DFT results

## RbErS2 (space group R-3m), at 2 GPa
PBEsol+SOC results
net spin moment: 0.72 μB per atom

## C<sub>6</sub>H<sub>3</sub>N<sub>3</sub>O<sub>2</sub>S (space group P2<sub>1</sub>/c)
r2SCAN+rVV10 results
calculated minimum direct band gap: 2.40 eV

## lithium osmium oxide (LiOsO<sub>4</sub>) (space group Cmmm)
DFT-r2SCAN results
ρ: 6.71 g/cm3
decomposition energy (negative if stable): 103 meV/atom
cohesive energy (E<sub>coh</sub>): 4.79 eV/atom

## palladium mercury germanide (Pd<sub>8</sub>HgGe<sub>2</sub>) (space group C2/m)
MACE-MPA-0 (machine-learned potential) results
volume per atom: 16.0 Å^3/atom